Simulation summary

| formula | space group | case | functional | result | experiment |
|---|---|---|---|---|---|
| Ni2O8PaTe | Cmmm, No. 65 | - | r²SCAN+U | volume 11.6 Å^3/atom | - |
| HfTa | Pm-3m, No. 221 | (001) biaxial strain, ε∥ = -2.25%, ε⊥ = 0 | HSE | electronic DOS in a window of about ±0.2 eV centered on the Fermi energy 1.545 states/eV per atom; avg. Fermi velocity vF 4.884 10⁵ m/s; E(ε) − E(0) 15.74 meV atom⁻¹; average in-plane stress (tensile positive) -6.693 GPa | - |
| LaSeS | P4/nmm | - | r²SCAN | σ_abs/V for a small spherical nanoparticle in water at λ = 400–700 nm 28 μm²/μm³; σ_abs/V for a small spherical nanoparticle in water at λ = 700–1350 nm 2.8 μm²/μm³ | - |
| FeB-type lanthanum monosilicide | Pnma, No. 62 | - | r²SCAN | bulk modulus 70 GPa | - |
| 4H-SiC(0001) covered by titanium disilicide | - | - | r²SCAN | interfacial energy 2.33 J/m² | - |
| Ba2Bi3InPd4 | P-4m2, No. 115 | - | r²SCAN+rVV10 | In 5p electron count per atom (filled states) 2.1; Bi 6s electron count per atom (filled states) 1.7; occupied Bi 6s band center relative to the Fermi level -11.16 eV; Bi 6p electron count per atom (filled states) 3.7; occupied Bi 6p band center relative to the Fermi level -2.87 eV | - |
| Al16Hf6Rh7 | Fm-3m, No. 225 | - | r²SCAN | net magnetic moment μ 0.00 μ_B/atom | - |
| MgS4Sb2 | C2/m, No. 12 | - | r²SCAN+rVV10 and r²SCAN | averaged LO-phonon energy ELO 32 meV | - |
| Al2AuKO4 | P-3m1, No. 164 | superlattice with a 2 + 2 repeat | r²SCAN | ρ_calc 6.706 g/cm³; mean NN distance 2.108 Å; lattice parameter a 2.885 Å; lattice parameter c 24.32 Å; mean bond length at the K site for 12-fold coordination 2.748 Å; mean bond length at the Au site for 12-fold coordination 2.793 Å | - |
| AgAuK4 | I422, No. 97 | - | GGA-PBEsol | ρ_calc 3.49 g/cm³; energy above the convex hull of competing phases 88 meV atom⁻¹; DOS(EF) 0.41 per eV per atom | - |
| Co2GaB | Pmm2 | - | r²SCAN | ρ_calc 8.49 g/cm³; energy above the convex hull of competing phases 31 meV atom⁻¹; atomization energy per atom 4.83 eV/atom; DOS(EF) 0.35 per eV per atom | - |
| AgK3Pu2Se6 | C2/m, No. 12 | - | r²SCAN+rVV10 | absolute local spin moment on Pu including SOC 3.97 μ_B | - |
| AgAl4Ni3 | P-4m2, No. 115 | +1.6% uniaxial deformation along [001] | SCAN+rVV10 | electronic DOS in a window of about ±0.2 eV centered on the Fermi energy 0.320 states/eV per atom | - |
| Ge2NiPr | Cmcm, No. 63 | - | r²SCAN | C44 68.4 GPa; C55 54.6 GPa; C66 65.6 GPa | - |
| HgMg2S4Zn | I-42m, No. 121 | (102) facet | r²SCAN+rVV10 | VBM depth below vacuum 6.46 eV | - |
| Cr2O8Sr3 | R-3m, No. 166 | (0001) facet, terminated by Sr over 3 O | r²SCAN | work function φ 1.83 eV | - |
| FeGePt2 | Fmmm, No. 69 | - | r²SCAN | Vzz at the Fe nucleus 0.51 ×10²¹ V/m²; Vzz at the Ge nucleus -6.75 ×10²¹ V/m²; germanium electric field gradient (EFG) asymmetry parameter 0.31; abs(CQ) for Ge 32.0 MHz; max. NQR freq. (Ge) 5.29 MHz | - |
| tetragonal yttrium oxide fluoride | P4/nmm, No. 129 | - | r²SCAN shifted to the HSE06 gap | photon energy at which the direct absorption coefficient reaches 1 μm⁻¹ 6.90 eV; calculated onset–gap separation (E_onset − E_gap) 0.26 eV; photon energy at which the direct absorption coefficient reaches 10 μm⁻¹ 7.40 eV; 589 nm absorption coefficient due to k-conserving transitions 0.00 per μm; limiting efficiency of a 0.5-micrometre-thick solar cell based on the direct absorption spectrum 0.0 % | - |
| AlC2Hf | P4/mmm, No. 123 | - | HSE | bulk modulus 200 GPa | - |
| Ca2Au4SnGe3 | P-4m2 | - | r²SCAN | unscreened Drude ħω_p 5.17 eV; lowest bulk plasmon energy 13.11 eV; plasmonic figure of merit −ε′/ε″ at 633 nm 0.23; solar absorptance at zero transmittance 38 %; visible transmittance T_vis at a film thickness of 10 nm 37 %; hyperbolic spectral bandwidth Δ(ħω) 0.00 eV | - |
| ditantalum silicide | I4/mcm, No. 140 | -2.4% isotropic strain within the (110) plane | r²SCAN+rVV10 | calculated band gap Eg 0.00 eV | unstrained Ta2Si (I4/mcm): band gap = 0 eV (metallic, no gap) |
| K4Pd2S3O3 | Cm | - | r²SCAN+rVV10 | enthalpy of formation -0.85 eV/atom | - |
| C14H18Cl2N2S2 | P2_1/c, No. 14 | - | r²SCAN+rVV10 | volume 10.9 Å^3/atom | - |
| C2KN5O2 | P-1, No. 2 | - | r²SCAN + SOC | r2SCAN+SOC band gap 2.57 eV | - |
| Ba2Mn4O11Y2 | Cmmm, No. 65 | - | r²SCAN+U | Mn–O nearest-neighbor distance 1.89 Å; Y–O nearest-neighbor distance 2.44 Å; Ba–O nearest-neighbor distance 2.78 Å | - |
| KSe2V | P6_3/mmc, No. 194 | - | r²SCAN | volume 21.5 Å^3/atom | - |
| wurtzite aluminium arsenide | P6_3mc, No. 186 | - | r²SCAN | lattice parameter a 4.004 Å; lattice parameter c 6.587 Å; ρ_calc 3.700 g/cm³; mean NN distance 2.456 Å; shortest As nearest-neighbour distance 2.456 Å; first-shell As bond distance (max.) 2.466 Å | AlAs (zincblende, F-43m): density = 3.76 g/cm³ (calculated from lattice parameter) |
| copper germanium telluride | Imm2, No. 44 | - | PET-OMAD-S (machine-learned potential) | volume 26.4 Å^3/atom | - |
| C18H30CdN4O6S2 | P-1, No. 2 | (110) facet, terminated by H (out of C3H) over H, H (out of CNH), C (out of CH), H, a half-occupied layer of H, H (out of CH), CN (out of CNH), CH, 2 H, OH3, 3 C (out of C3H) and C | r²SCAN+rVV10 | perpendicular relaxation of the outermost hydrogen atoms away from the slab's central plane 0.01 Å | - |
| CaF8Sr3 | I4/mmm, No. 139 | p-type transport | r²SCAN + SOC | Seebeck coefficient S at T = 300 K and doping concentration 1e+18 cm⁻³ 804 uV/K; Seebeck coefficient S at T = 300 K and doping concentration 1e+19 cm⁻³ 606 uV/K; Seebeck coefficient S at T = 300 K and doping concentration 1e+20 cm⁻³ 409 uV/K; Seebeck coefficient S at T = 300 K and doping concentration 1e+21 cm⁻³ 226 uV/K | - |
| Eu2O4Sn | Pbam, No. 55 | - | r²SCAN | calculated band gap Eg 0.00 eV | - |
| Ag2GeSeTe2 | Cmc2_1, No. 36 | - | MACE-MPA-0 (machine-learned potential) | lowest Γ-point phonon frequency excluding acoustic modes (imaginary reported as negative) 24.27 cm^-1 | - |